Computed values

formula & space group & system & method & result \\
\hline
La2Pd3Zn2 & #12 & - & r²SCAN & ΔEf -0.7 eV/atom \\
Hg3Zn3Se4Te2 & #8 & at 0.5 GPa & PBEsol & min. optical phonon freq. at Γ (imag. as negative) 18.75 cm⁻¹ \\